When AgAlTeSe (Cc) is calculated with r²SCAN+rVV10, the ∂E$_g$/∂p is 64.6 meV/GPa, the theoretical derivative of the band gap with respect to ln V is -3.57 eV, the theoretical dE_g^dir/d ln V is -3.57 eV and the bulk modulus of elasticity is 55.2 GPa.

When I4/mmm Ba2SnO4(001) on F-43m TaRuSb(110) is calculated with r²SCAN+rVV10 with HSE06 band edges, the valence band offset (Ba$_2$SnO$_4$ relative to TaRuSb) is -3.16 eV and the conduction band offset (Ba$_2$SnO$_4$ relative to TaRuSb) is 0.01 eV.

We ran DFT (r2SCAN) on Ni$_5$Pt$_4$ (I4/mmm) and found that its shear elastic modulus is 79.9 GPa, its Young's modulus is 214 GPa, its Poisson's ratio ν is 0.34, its ρ is 15.3 g/cc, its bulk modulus of elasticity is 219 GPa and its universal anisotropy index A^U is 0.43.

When Sc4BiSbN (Cmcm) is calculated with DFT (r2SCAN), the Sb NQCC (absolute value) is 40.7 MHz, the highest pure quadrupole resonance frequency of antimony is 12.2 MHz, the principal EFG component V$_{zz}$ at the N site is 2.18 ×10²¹ V/m², the N-site field-gradient asymmetry parameter is 0.00, the N NQCC (absolute value) is 1.08 MHz and the highest pure quadrupole resonance frequency of nitrogen is 0.808 MHz.

We ran DFT (r2SCAN) on TiTa(PO$_4$)$_3$ (R3c) and found that its refractive index for light polarized perpendicular to the c axis is 1.839 and its refractive index n$_c$ (E ∥ c) is 1.798.

When rocksaline MgMoN$_2$ is calculated with DFT (r2SCAN), the Mg phonon band center is 346 cm⁻¹, the Mo phonon band center is 299 cm⁻¹ and the N phonon band center is 589 cm⁻¹.

We ran DFT (r2SCAN) on AgRhGeS4 (Imma) and found that its stiffness coefficient c$_{44}$ is 54.4 GPa, its stiffness coefficient c$_{55}$ is 51.2 GPa and its stiffness coefficient c$_{66}$ is 27.3 GPa.

When Ba6MgAl2 (Immm) is calculated with DFT (r2SCAN), the V/N is 47.4 A^3/atom.